{"compound": "Ag4LiI5", "space_group": "R-3m", "method": "GFN1-xTB (tight binding)", "unit cell volume (hexagonal axes) [Å³]": 850.4, "number of formula units Z": 3, "volume per atom [Å³]": 28.35}
{"compound": "PbSi2Ge3", "space_group": "P3m1", "method": "HISS+SOC", "unit cell volume (Z = 2) [Å³]": 285.8}
{"compound": "UNd₂O₆", "space_group": "No. 71", "method": "r2SCAN", "unit cell volume (Z = 2) [Å³]": 244.8}
{"compound": "SnGa₂Cd₃O₈", "space_group": "No. 8", "method": "PBE", "unit cell volume (Z = 2) [Å³]": 374.7}
{"compound": "Rh3Sn", "space_group": "P63/mmc", "method": "PBEsol", "unit cell volume (Z = 2) [Å³]": 119.2}
{"compound": "Zn₆Sb₃AsO₁₂", "space_group": "No. 7", "method": "r2SCAN", "unit cell volume (44 atoms) [Å³]": 708.2}
{"compound": "LiTl2PuF6", "space_group": "Pmmn", "method": "r2SCAN+U", "unit cell volume (Z = 2) [Å³]": 354.4}
{"compound": "Ag2O", "space_group": "Imma", "method": "SevenNet-l3i5 (machine-learned potential)", "unit cell volume (Z = 4) [Å³]": 208.0, "volume per atom [Å³]": 17.33}
{"compound": "Hf2ZrS4Te2", "space_group": "C2/m", "method": "r2SCAN+D3(BJ)", "unit cell volume (18 atoms) [Å³]": 468.2}
{"compound": "MgO", "space_group": "I4/m", "method": "BLYP", "unit cell volume (Z = 8) [Å³]": 241.2}
{"compound": "GeS", "space_group": "No. 160", "method": "PBEsol", "unit cell volume (hexagonal axes) [Å³]": 115.2, "number of formula units Z": 3}
{"compound": "ScRbGeBr₂Cl₄", "space_group": "No. 5", "method": "vdW-DF-cx", "unit cell volume [Å³]": 569.5, "number of formula units Z": 2}
{"compound": "Ru₂NbTi", "space_group": "No. 123", "method": "r2SCAN", "unit cell volume (Z = 1) [Å³]": 60.32}
{"compound": "Mn₄NdCa₃O₁₂", "space_group": "No. 6", "method": "PBE+U", "unit cell volume (20 atoms) [Å³]": 223.6}
{"compound": "CoTeBr", "space_group": "P3m1", "method": "PBE", "unit cell volume [Å³]": 83.34, "number of formula units Z": 1}
{"compound": "Al₅P₄As", "space_group": "No. 160", "method": "PET-MAD-S 1.6+D3(BJ) (machine-learned potential)", "unit cell volume (hexagonal axes) [Å³]": 620.6, "number of formula units Z": 3}
{"compound": "CrVB", "space_group": "No. 63", "method": "PBE", "unit cell volume (12 atoms) [Å³]": 119.5}
{"compound": "Ni₄AcCa", "space_group": "No. 216", "method": "r2SCAN", "unit cell volume [Å³]": 390.0, "number of atoms in the cell": 24}
{"compound": "W4CoP", "space_group": "P4/mcc", "method": "optB88-vdW", "unit cell volume [Å³]": 169.9, "number of formula units Z": 2, "volume per atom [Å³]": 14.16}
{"compound": "GeSb2Po2Se2", "space_group": "R-3m", "method": "r2SCAN+D4", "unit cell volume (hexagonal axes, 21 atoms) [Å³]": 618.0}
{"compound": "Ba₂LiB₅O₁₀", "space_group": "No. 11", "method": "r2SCAN", "unit cell volume [Å³]": 419.4, "number of formula units Z": 2}
{"compound": "ScLa₃O", "space_group": "No. 221", "method": "r2SCAN+rVV10", "unit cell volume (5 atoms) [Å³]": 132.8}
{"compound": "CuPd₃", "space_group": "No. 47", "method": "rMS-RPBEl", "unit cell volume [Å³]": 56.24, "number of formula units Z": 1}
{"compound": "ZnNi₂Ge", "space_group": "No. 225", "method": "PBEsol", "unit cell volume (16 atoms) [Å³]": 187.9}